First-principles data

We ran MS2 on monoclinic SrCa4MgO6 (space group C2/m, #12) and found that its threshold energy for strong absorption (10 per micrometer) is 4.618 eV, its power reflection coefficient at 589 nm is 10.26 %, its refractive index n (λ = 589 nm) is 1.943, its absorption index k at 589 nm is 0.000, its refractive index n (λ = 193 nm) is 2.138 and its absorption index k at 193 nm is 0.701.